Q: What does DFT (r2SCAN) give for Fe8IrNb3 in R3m?
A: The nearest-neighbour spacing d(Fe–Fe) is 2.40 Å, the first-neighbor distance r(Nb–Fe) is 2.76 Å and the first-neighbor distance r(Fe–Ir) is 2.80 Å.

Task: estimate the hybrid DFT (HSE06) result for Sr4Ta2O9 in P63/m.
Answer: minimum optical phonon frequency ω_min at the Γ point (imaginary modes negative) 31.12 cm^-1

Task: estimate the SevenNet-0 (machine-learned potential) result for I2OPb3Se in Cm.
Answer: enthalpy of formation -0.74 eV/atom

Task: estimate the r2SCAN+U result for Ca5Co4Fe4O24Sr3 in P1.
Answer: E_above_hull 64 meV per atom and crystal density 4.94 g cm⁻³

Q: What does r2SCAN+rVV10 shifted to the HSE06 gap give for BBr12Sc7 in R-3?
A: The refractive index in the long-wavelength limit is 2.97, the ε∞ is 8.83, the n(589 nm) is 2.91, the Δn (long-wavelength limit) is 0.693, the refractive-index anisotropy at 589 nm is 1.600 and the direct absorption onset at α = 1 μm⁻¹ is 0.85 eV.

Task: estimate the r2SCAN+rVV10 result for Br6HOsRb in P1.
Answer: magnitude of e²qQ/h at the H site 0.036 MHz and highest H NQR frequency 0.029 MHz

Task: estimate the PET-OMat-S+D3(BJ) (machine-learned potential) result for γ-InSe (+2.4% (0001) biaxial strain).
Answer: minimum optical phonon frequency ω_min at the Γ point (imaginary modes negative) 41.34 cm^-1

Task: estimate the HSE06 on a learned potential's paths result for migration of the O vacancy in O7Ru2Y2 in Fd-3m (ion charge: -2, path: the easiest).
Answer: Em 0.68 eV

Task: estimate the DFT (r2SCAN) result for AlCuPdSr(10-11) in R3m (terminated by a half layer of Al over Cu).
Answer: E_vac − EF 3.86 eV

Q: What does hybrid DFT (HSE06) give for n-type conduction in DyLi3Sb2 in P-3m1?
A: The thermopower at 600 K for a doping level of 1e+18 cm⁻³ is -21 μV/K, the thermopower at 600 K for a doping level of 1e+19 cm⁻³ is -132 μV/K, the thermopower at 600 K for a doping level of 1e+20 cm⁻³ is -183 μV/K and the thermopower at 600 K for a doping level of 1e+21 cm⁻³ is -75 μV/K.

Q: What does DFT (r2SCAN) give for NaMn2Ge2 in I4/mmm?
A: The V/N is 18.8 A^3/atom.

Task: estimate the DFT (r2SCAN) result for Ir2Mg8Zn in C2/m.
Answer: absorption cross section per unit volume of a small sphere in water from 400 to 700 nm 15 μm²/μm³ and absorption cross section per unit volume of a small sphere in water from 700 to 1350 nm 4.3 μm²/μm³

Q: What does r2SCAN with HSE06 band edges give for the point defect H_{i} in CdF6Pd in R-3 (growth conditions most conducive to defect formation)?
A: The formation energy ΔEf with the Fermi level at the center of the bandgap is 0.50 eV.

Task: estimate the hybrid DFT (HSE06) result for LaIrSiN in P4/nmm.
Answer: near-Fermi-level density of states (DOS, window half-width ≈ 0.2 eV) 0.211 states/eV per atom

Task: estimate the DFT (r2SCAN) result for ScHfTi in P-6m2.
Answer: Sc-site Vzz -0.13 ×10²¹ V/m², scandium electric field gradient (EFG) asymmetry parameter 0.00, magnitude of e²qQ/h at the Sc site 0.713 MHz, highest Sc NQR frequency 0.153 MHz, Hf-site Vzz -15.0 ×10²¹ V/m² and hafnium electric field gradient (EFG) asymmetry parameter 0.00

Q: What does DFT (r2SCAN) give for BIn4NP4 in R3m?
A: The enthalpy of formation is -0.02 eV/atom.

Q: What does DFT (r2SCAN) give for LiBiS2 in R-3m?
A: The Li-site Vzz is 0.021 ×10²¹ V/m², the lithium electric field gradient (EFG) asymmetry parameter is 0.00, the magnitude of e²qQ/h at the Li site is 0.020 MHz, the highest Li NQR frequency is 0.010 MHz, the Bi-site Vzz is 4.44 ×10²¹ V/m² and the bismuth electric field gradient (EFG) asymmetry parameter is 0.00.

Q: What does hybrid DFT (HSE06) give for pyrochlore La2O7Sn2 (carriers: holes)?
A: The smallest HSE06 direct gap between the top two valence bands near the band edge is 0.02 eV.

Task: estimate the DFT (r2SCAN) result for InLa18O36Sn4V in P3.
Answer: crystal density 5.94 g cm⁻³, decomposition energy (negative if stable) 123 meV per atom and E_coh per atom 6.38 eV/atom

Q: What does r2SCAN+rVV10 give for KPbCu2Br6 in P1?
A: The first-neighbor distance r(Cu–Br) is 2.43 Å, the first-neighbor distance r(Pb–Br) is 2.98 Å and the first-neighbor distance r(K–Br) is 3.15 Å.

Task: estimate the r2SCAN, against HSE06's band edges result for the point defect Cl_{i} in wolframite-type MgO4W.
Answer: donor ionization energy ΔED from the conduction band edge 1.87 eV, energy of the defect's acceptor level (E_VBM = 0) 2.98 eV and distance of the deepest charge transition level from the closer band edge 1.87 eV

Q: What does r2SCAN + SOC give for positive charge carriers (holes) in O6SrTeZr in P-31c?
A: The thermopower at 900 K for a doping level of 1e+18 cm⁻³ is 849 μV/K, the thermopower at 900 K for a doping level of 1e+19 cm⁻³ is 651 μV/K, the thermopower at 900 K for a doping level of 1e+20 cm⁻³ is 452 μV/K and the thermopower at 900 K for a doping level of 1e+21 cm⁻³ is 256 μV/K.

Measurements on unstrained CrSi2 (P6222) find a band gap of 0.3 eV (300 K).
Task: estimate the LC-ωPBE result for C40 CrSi2 (-1.5% (0001) biaxial strain).
Answer: calculated E_gap 5.92 eV

Q: What does r2SCAN+U give for NiO4SiZn in Cmcm?
A: The B/G is 2.33, the longitudinal elastic wave velocity (vl) is 7.34 km/s, the speed of sound (transverse waves) is 3.83 km/s, the mean sound speed is 4.29 km/s, the Debye characteristic temperature is 589 K and the minimum lattice thermal conductivity is 1.8 W/(m·K).

Q: What does r2SCAN+rVV10 give for BaLaS2F in P4/nmm?
A: The basal-plane hole effective mass is 1.4 m₀.

Task: estimate the DFT (r2SCAN) result for PSi6 in Pnma.
Answer: calculated E_gap 0.00 eV

Q: What does DFT (r2SCAN) give for BeF6KTl in P2_1/m?
A: The V/N is 12.8 A^3/atom.

Task: estimate the DFT (r2SCAN) result for CuFePt2 in I4/mmm.
Answer: ωp 6.23 eV, root-mean-square Fermi velocity 7.13 ×10⁵ m/s, product of resistivity and mean free path 10.2 ×10⁻¹⁶ Ω m², minimum plasma frequency 5.84 eV, maximum plasma frequency 6.97 eV and ρ × λ (best axis) 7.77 ×10⁻¹⁶ Ω m²

Q: What does DFT (r2SCAN) give for CS5Sc5 in C2/m?
A: The C-site Vzz is 1.24 ×10²¹ V/m² and the carbon electric field gradient (EFG) asymmetry parameter is 0.04.

Task: estimate the r2SCAN+rVV10 result for CdCs2Pb(110) in Cmcm.
Answer: specific surface energy 0.30 J m-2

Q: What does DFT (r2SCAN) give for F6IrRa in R-3m?
A: The density of states effective mass for electrons is 9.2 m₀, the conduction-band effective DOS at 300 K is 7e+20 cm⁻³, the energy distance to the next-lowest conduction band with the same spin orientation is 2.76 eV, the separation between the spin-up and spin-down conduction band minima is 2.52 eV, the hole effective mass is 14 m₀ and the density of states effective mass of holes is 8.5 m₀.

Task: estimate the DFT (r2SCAN) result for K3SmGa3B12S12I in P6322.
Answer: nearest-neighbour spacing d(B–B) 1.76 Å, first-neighbor distance r(B–S) 1.85 Å, first-neighbor distance r(Ga–S) 2.24 Å, first-neighbor distance r(Sm–S) 2.84 Å, first-neighbor distance r(K–S) 3.28 Å and first-neighbor distance r(K–I) 3.66 Å